Computed values

Within PET-MAD-S 1.6 (machine-learned potential), Mg14AlSb in P-6m2 is found to have a unit cell volume (16 atoms) of 355.9 Å³ and a volume per atom of 22.25 Å³.

Within DFT-PBE, CsSbF6 in R-3 is found to have a unit cell volume (hexagonal axes, Z = 3) of 481.3 Å³.

Within r2SCAN+rVV10, Tl$_{4}$CdI$_{2}$Br$_{4}$ in P4/mnc, No. 128 is found to have a unit cell volume of 726.0 Å³ and a number of atoms in the cell of 22.

Y$_{2}$Ge$_{5}$ in Pmmn, No. 59 was studied in DFT-r2SCAN, where its unit cell volume (Z = 2) equals 294.3 Å³.

Within DFT-r2SCAN, MnTaW$_{6}$Se$_{16}$ in Amm2, No. 38 is found to have a unit cell volume of 1048 Å³ and a number of atoms in the cell of 48.

LiCeZr2N4 in Cmcm was studied in DFT-r2SCAN, where its unit cell volume equals 391.0 Å³, its number of formula units Z equals 4 and its volume per atom equals 12.22 Å³.

Within optB88-vdW, AgNS2 in Imm2 is found to have a unit cell volume (8 atoms) of 147.8 Å³.

Within DFT-r2SCAN, HfSi2GeS8 in Cmm2 is found to have a unit cell volume of 463.3 Å³ and a number of atoms in the cell of 24.